Simulation summary

Formula, Space group, System, Functional, Result
YBiO3, C2/c, -, r²SCAN, cell volume per atom 16.4 Å³/atom
V3IrGeSi3, R3, -, HISS, cell volume per atom 13.1 Å³/atom
Ca2PtAu, Amm2, "La atom occupying a Ca lattice site (La(Ca)) (next to 4 Au and 3 Pt), 1 of 12 replaced", GGA-PBEsol, ΔE_sub -0.38 eV
Ba4Ag3Te, Pm, -, r²SCAN, elastic constant C46 1.6 GPa
PbCe2ThGe4O16, C2, -, HSE, calculated energy gap 2.37 eV
quartz (silicon(IV) oxide), P3221, N atom occupying an O lattice site neighboring a Ge atom occupying a Si lattice site (N(O)–Ge(Si)), PBE0, "pair binding energy (Ge(Si)^{0} + N(O)^{0} ⇌ (Ge(Si)-N(O))^{0}, energy released on pairing) 0.31 eV"
LiCa2Mg3, P63/mmc, -, r²SCAN, net spin moment 0.00 μB per atom
Zr2Zn, I4/mmm, -, r²SCAN, reflectivity at 450 nm 57 %; reflectivity at 550 nm 56 %; reflectivity at 633 nm 55 %; reflectivity at 650 nm 56 %